- WN/AlN(000-1): r2SCAN with HSE06 band edges (remark: this method failed its lab check) n-SBH 2.62 eV, p-SBH 2.99 eV
- Bi(0001) on TiO2(001) (anatase structure): r2SCAN+rVV10 with HSE06 band edges n-SBH 0.10 eV
- Ru2Si on Si(001), with segregated Te: r2SCAN with HSE06 band edges (remark: this method failed its lab check) n-SBH 0.29 eV, p-SBH 0.83 eV
- Ru(0001) on Ga2O3(0001) (corundum structure): r2SCAN+rVV10 with HSE06 band edges n-SBH 1.53 eV
- hexagonal Ti2AlC(0001)/cubic K2Pt(111) Schottky contact: r2SCAN+rVV10 with HSE06 band edges (remark: this method failed a lab check: a barrier's change between two metals on one substrate) n-SBH 0.223 eV, p-SBH 1.60 eV
- Fd-3m NdMg2(111) on C2/m As2Te3(100): r2SCAN+rVV10 with HSE06 band edges (remark: this method failed a lab check: a barrier's change between two metals on one substrate; 4f levels left out) n-SBH 0.09 eV, p-SBH 0.58 eV
- PtBi on Si(001): r2SCAN with HSE06 band edges (remark: this method failed its lab check) n-SBH 0.69 eV, p-SBH 0.43 eV
- Pm-3m Ti3AlN(110) on F-43m ZnSe(110): r2SCAN+rVV10 with HSE06 band edges (remark: this method failed a lab check: a barrier's change between two metals on one substrate) n-SBH 0.85 eV, p-SBH 1.49 eV
- NiSi2/InP(100): r2SCAN with HSE06 band edges (remark: this method failed a lab check: a barrier's change between two contacts on one III–V crystal; this method failed a lab check: a barrier's change between two nitrides or other such compounds on Si or Ge) n-SBH 0.43 eV, p-SBH 0.91 eV
- P4/mmm CoPt(001) on P21/c Ca3WO6(010): r2SCAN+rVV10 with HSE06 band edges (remark: this method failed a lab check: a barrier's change between two metals on one substrate) n-SBH 0.78 eV, p-SBH 3.84 eV
- Ca/3C-SiC(110): r2SCAN with HSE06 band edges (remark: this method failed its lab check) n-SBH 0.62 eV, p-SBH 1.60 eV
- TaB2 on In2AsP(110): r2SCAN with HSE06 band edges (remark: this method failed a lab check: a barrier's change between two contacts on one III–V crystal; this method failed a lab check: a barrier's change between two nitrides or other such compounds on Si or Ge) n-SBH 0.15 eV, p-SBH 0.60 eV
- Co2Si/Si(100), with interfacial Au: r2SCAN with HSE06 band edges (remark: this method failed its lab check) n-SBH 0.68 eV, p-SBH 0.44 eV
- cubic ScPd3(111)/SiO2(101) [I-42d] Schottky contact: r2SCAN+rVV10 with HSE06 band edges (remark: this method failed a lab check: a barrier's change between two metals on one substrate) n-SBH 3.22 eV, p-SBH 4.60 eV
- I4/mmm MoSi2(101) on I41/a SrAu2O4(112): r2SCAN+rVV10 with HSE06 band edges (remark: this method failed a lab check: a barrier's change between two metals on one substrate) n-SBH 0.70 eV, p-SBH 2.42 eV
- CsCl-type PrHg(100)/orthorhombic PbZrO3(001) Schottky contact: r2SCAN+rVV10 with HSE06 band edges (remark: this method failed a lab check: a barrier's change between two metals on one substrate; 4f levels left out) n-SBH 0.381 eV, p-SBH 3.15 eV
- WP2/InAlP2(110): r2SCAN with HSE06 band edges (remark: this method failed its lab check) n-SBH 1.20 eV, p-SBH 1.03 eV
- orthorhombic Mo2C(010)/orthorhombic InS(010) Schottky contact: r2SCAN+rVV10 with HSE06 band edges (remark: this method failed a lab check: a barrier's change between two metals on one substrate) n-SBH 0.521 eV, p-SBH 1.37 eV
- rock-salt HoAs(100)/β-BaB2O4(11-20) Schottky contact: r2SCAN+rVV10 with HSE06 band edges (remark: this method failed a lab check: a barrier's change between two metals on one substrate; 4f levels left out) n-SBH 2.06 eV, p-SBH 4.66 eV
- Pb(001) on top of LaAlO3(11−20): r2SCAN+rVV10 with HSE06 band edges n-SBH 1.56 eV
- η′-Cu6Sn5(001)/tetragonal Sr3SiO5(100) Schottky contact: r2SCAN+rVV10 with HSE06 band edges (remark: this method failed a lab check: a barrier's change between two metals on one substrate) n-SBH 3.15 eV, p-SBH 2.47 eV
- Pt(110)/single-layer ZrSe3: r2SCAN+rVV10 with HSE06 band edges (remark: the sheet didn't stay whole; this method failed a lab check: a barrier's change between two contacts, against spectra) n-SBH 0.342 eV, p-SBH 0.881 eV
- PdIn/BAs(001): r2SCAN with HSE06 band edges (remark: this method failed a lab check: a barrier's change between two contacts on one III–V crystal; this method failed a lab check: a barrier's change between two nitrides or other such compounds on Si or Ge) n-SBH 1.38 eV, p-SBH 0.38 eV
- hexagonal ZrB2(10-11)/chalcopyrite AgGaTe2(110) Schottky contact: r2SCAN+rVV10 with HSE06 band edges (remark: this method failed a lab check: a barrier's change between two metals on one substrate) n-SBH 0.237 eV, p-SBH 0.821 eV